Calculated properties

When monoclinic RbGa2I8 [C2/m] is calculated with r2SCAN+rVV10, the volume of the conventional unit cell is 1102 Å³ and the number of formula units Z is 2.

We ran r2SCAN on tetragonal TaVWRu [P4mm] and found that its volume of the conventional unit cell (4 atoms) is 60.54 Å³ and its volume per atom is 15.13 Å³.

We ran SevenNet-0 (machine-learned potential) on tetragonal vanadium dioxide [I4/m] (remark: doubtful: it relaxed to a cell whose proportions differ from the given one's by over 8%) and found that its volume of the conventional unit cell is 302.8 Å³, its number of atoms in the cell is 24 and its volume per atom is 12.62 Å³.

When hexagonal chromium metaphosphate [P-6c2] is calculated with r2SCAN+U, the volume of the conventional unit cell is 352.3 Å³ and the number of formula units Z is 2.

When cubic Laves phase LaPt2 is calculated with r2SCAN, the volume of the conventional unit cell (Z = 8) is 477.8 Å³.

We ran MACE-MPA-0 (machine-learned potential) on zinc-blende CdSe [F-43m] and found that its volume of the conventional unit cell (8 atoms) is 242.4 Å³.

When PdIn [Pm-3m] is calculated with SevenNet-0 (machine-learned potential), the volume of the conventional unit cell is 36.22 Å³ and the number of formula units Z is 1.

When trigonal BaCa2Br6 [P-31m] is calculated with PET-MAD-S 1.6 (machine-learned potential), the volume of the conventional unit cell is 332.3 Å³ and the number of formula units Z is 1.

When orthorhombic Hf2AlSi [Amm2] is calculated with r2SCAN, the volume of the conventional unit cell is 143.8 Å³, the number of formula units Z is 2 and the volume per atom is 17.97 Å³.

We ran r2SCAN on orthorhombic La2PdPtGe4 [Amm2] and found that its volume of the conventional unit cell is 339.2 Å³, its number of formula units Z is 2 and its volume per atom is 21.20 Å³.

We ran HSE06 on monoclinic Mg4AuCu2Ga [C2/m] and found that its volume of the conventional unit cell (Z = 2) is 270.8 Å³.

We ran PBEsol on monoclinic K2Na2PbO4 [C2/m] and found that its volume of the conventional unit cell is 303.7 Å³ and its number of formula units Z is 2.

When monoclinic Zn4SSeTe2 [C2/m] is calculated with SevenNet-0 (machine-learned potential), the volume of the conventional unit cell is 336.9 Å³ and the number of formula units Z is 2.

We ran r2SCAN on tetragonal DyTiSi [P4/nmm] and found that its volume of the conventional unit cell is 123.1 Å³ and its number of atoms in the cell is 6.

We ran r2SCAN on tetragonal CaCu9Cd2 [P4/mbm] and found that its volume of the conventional unit cell is 346.3 Å³ and its number of formula units Z is 2.

We ran HSE06 on orthorhombic indium oxyhydroxide [Pmn21] and found that its volume of the conventional unit cell is 80.24 Å³ and its number of atoms in the cell is 8.